Computed values

Task: estimate the r²SCAN and HSE06 result for MnNaP (P4/nmm, No. 129).
Answer: frequency ω of the strongest infrared-active mode 284 1/cm, absolute infrared intensity of the most intense band 432 km/mol, sum of IR intensities 684 km/mol and max. polar LO freq. 333 1/cm

Task: estimate the r²SCAN+rVV10 result for Mg3ZnTe4 (P-43m).
Answer: average Mg Bader charge 1.60 e, average Zn Bader charge 0.64 e and average Te Bader charge -1.36 e

Q: What does r²SCAN+rVV10 give for the ZrSiTe–monolayer GeSe interface?
A: The work of adhesion W_adh for rigid separation is 0.329 J m-2, the interface distance d is 3.42 angstrom, the contact work function is 4.92 eV and the sheet-induced vacuum level shift is -0.0574 eV.

Task: estimate the r²SCAN + spin-orbit coupling result for C20H12Br2N2 (P-1, No. 2).
Answer: spin splitting ΔE_VB 0.00 meV, valence-band spin-splitting coefficient α 0.00 eV Å, conduction-electron spin splitting 0.00 meV and spin-splitting coefficient α_CB 0.00 eV Å

Q: What does r²SCAN-L give for TiBiS2 (P-6m2)?
A: The magnetic moment is 0.23 Bohr magnetons per atom.

Q: What does r²SCAN+rVV10 give for C20H18O8 (P-1, No. 2)?
A: The n(C 2p) per atom summed over filled states is 2.6, the carbon 2p band centre (filled states only, valence band top at zero) is -5.43 eV, the n(H 1s) per atom summed over filled states is 0.6, the hydrogen 1s band centre (filled states only, valence band top at zero) is -6.08 eV, the n(O 2p) per atom summed over filled states is 4.4 and the oxygen 2p band centre (filled states only, valence band top at zero) is -4.47 eV.

Q: What does HSE06 hybrid DFT give for InRh2Nb2Sb (I-42d, No. 122)?
A: The calculated bandgap energy is 0.86 eV.

Q: What does DFT (PBEsol) give for InPdTi2 (P4/mmm, No. 123)?
A: The θ_D from elastic constants is 319.3 K.

Task: estimate the r²SCAN+rVV10 result for a ZnTe(110)/TlInTe2(110) stack.
Answer: work of interfacial separation 0.428 J m-2, shortest distance across the interface 2.78 angstrom and interface dipole barrier 0.656 eV

Q: What does r2SCAN meta-GGA give for LaCaNaH6 (P3, No. 143)?
A: The 1D u_rms(Na) at 0 K is 0.087 angstrom, the 1D u_rms(Ca) at 0 K is 0.051 angstrom, the 1D u_rms(La) at 0 K is 0.036 angstrom and the 1D u_rms(H) at 0 K is 0.147 angstrom.

Task: estimate the r2SCAN meta-GGA result for CeGa6 (P4/nbm).
Answer: optical dielectric constant (real part, 633 nm) 5.9 and imaginary part of the relative permittivity at 633 nm 31

Task: estimate the r2SCAN meta-GGA result for NbZrPb2O6 (R3m, No. 160).
Answer: lowest optical-branch frequency at the BZ center (negative for an imaginary mode) -62.86 1/cm

Q: What does r2SCAN meta-GGA give for Al2Sr2GeO7 (P2_1, No. 4)?
A: The elastic stiffness constant C11 is 155 GPa, the elastic stiffness constant C12 is 58.3 GPa, the elastic stiffness constant C13 is 57.5 GPa, the elastic stiffness constant C22 is 186 GPa, the elastic stiffness constant C23 is 74.6 GPa and the elastic stiffness constant C33 is 184 GPa.

Task: estimate the r²SCAN and r²SCAN+rVV10 result for MgTe (Fm-3m, No. 225).
Answer: high-frequency dielectric constant ε_∞ 7.51, ε_ion 14.1, refractive index 2.74, birefringence magnitude 0.000, reflectivity below the band gap 0.216 and electronic part of the polarisability (α_el) 8.50 Å³ per formula unit

Q: What does r2SCAN meta-GGA give for Al2Pd2Ca (I4/mmm, No. 139)?
A: The CIE 1976 lightness is 88, the color coordinate a* is -1, the CIELAB b* is 10 and the chroma in the CIE L*a*b* colour space is 10.

Q: What does r2SCAN meta-GGA give for Nb2Sc2C3 (C2/m, No. 12)?
A: The reflectance trough wavelength is 520 nm and the dip reflectance is 37 %.

Q: What does r2SCAN meta-GGA give for ScPtGaSi (Cmc21)?
A: The g(E_F) is 0.26 per eV per atom.

Task: estimate the HSE06 hybrid DFT result for Mn3NbO8 (Immm).
Answer: magnetic moment 0.00 Bohr magnetons per atom

Q: What does r²SCAN+U give for CrK2Cl3F (Immm, No. 71)?
A: The magnetic moment is 0.00 Bohr magnetons per atom.

Task: estimate the r²SCAN+rVV10 result for LiTl2TaS4 (C2).
Answer: EFG V_zz (Li) 0.162 ×10²¹ V/m², Li-site field-gradient asymmetry parameter 0.80, magnitude of C_Q(Li) 0.157 MHz, highest Li NQR frequency 0.087 MHz, EFG V_zz (Ta) -10.1 ×10²¹ V/m² and Ta-site field-gradient asymmetry parameter 0.62

Q: What does r²SCAN+U shifted to the HSE06 gap give for Ba2NiF6 (P-3m1)?
A: The energy at which direct absorption first reaches 1 per micrometre is 6.71 eV, the calculated blueshift of the absorption onset from the bandgap is 0.12 eV, the energy at which direct absorption first reaches 10 per micrometre is 8.12 eV, the coefficient of direct absorption for 589 nm light is 0.00 per μm and the ideal solar cell efficiency η (thickness L = 0.5 μm, direct absorption) is 0.0 %.

Q: What does DFT (PBEsol) give for ThLi2Rb2O4 (C2/m, No. 12)?
A: The low-frequency dielectric constant is 10.9.

Q: What does r²SCAN+rVV10 give for SrRb4Cl6 (R-3c, No. 167)?
A: The formation energy from the elements is -2.45 eV per atom.

Q: What does r2SCAN meta-GGA give for CaSrBaLi4Si2N6 (P1, No. 1)?
A: The volumetric mass density is 3.65 g/cm³, the formation energy with respect to competing phases is 57 meV per atom and the cohesive energy is 4.37 eV per atom.

Q: What does r²SCAN+U give for NbTiCoO6 (P4_2nm, No. 102)?
A: The n(O 2p) per atom summed over filled states is 4.9 and the oxygen 2p band centre (filled states only, valence band top at zero) is -3.00 eV.

Task: estimate the r2SCAN meta-GGA result for Ag2CdSiTeS3 (Cm).
Answer: calculated E_g^dir 1.16 eV and calculated band-gap energy (incl. SOC) 0.95 eV

Task: estimate the r²SCAN+rVV10 result for RhRb2Cl6 (Fm-3m, No. 225).
Answer: rhodium site moment 0.55 μB and chlorine site moment 0.05 μB

Q: What does LC-ωPBE give for ZnAlSbTe (R3m) (-1% uniaxial strain along [1-100])?
A: The calculated bandgap energy is 6.32 eV.

Task: estimate the a learned potential result for amorphous Al41Mg37Si22 oxide.
Answer: specific mass 2.745 g/cm³, number density 81.749 atoms/nm³ and cation coordination number (average) 4.389

Task: estimate the r2SCAN meta-GGA result for K2Cu3P4O12F4 (P21/c) (at 300 K).
Answer: κ_L along a 0.87 W/m-K, lattice thermal conductivity along [010] 1.1 W/m-K and κ_ph ∥ c 0.60 W/m-K

Q: What does r2SCAN meta-GGA give for Zn3CuRh2Hf3 (P-62m, No. 189)?
A: The unscreened Drude plasma frequency ħω_p is 3.39 eV, the unscreened plasma energy (minimum over polarisation directions) is 2.59 eV, the position of the lowest plasmon resonance is 14.46 eV, the α_s (opaque sample) is 40 %, the luminous transmittance of a 10 nm thick film is 25 % and the energy width ΔE of the hyperbolic window is 0.00 eV.

Q: What does r2SCAN meta-GGA give for BaAl4O7 (Pmn21)?
A: The formation energy from the elements is -3.29 eV per atom.